Computed values

B<sub>2</sub>NP (R3m, #160) by HSE => cell volume (hexagonal axes) 207.4 Å³, number of formula units Z 6, volume per atom 8.643 Å³
Ca2ZrTiO6 (R3m) by SevenNet-0 (machine-learned potential) => conventional cell volume (hexagonal axes, 30 atoms) 398.7 Å³
Zn₄TeSeS₂ (P4̄2m) by MACE-MPA-0 (machine-learned potential) => unit-cell volume 187.5 Å³, number of formula units Z 1
Hf<sub>2</sub>Fe<sub>2</sub>Ir<sub>4</sub>CoNi<sub>3</sub>Ga<sub>4</sub> (Fmm2, #42) by PET-OMat-S (machine-learned potential) => unit-cell volume 894.5 Å³, number of formula units Z 4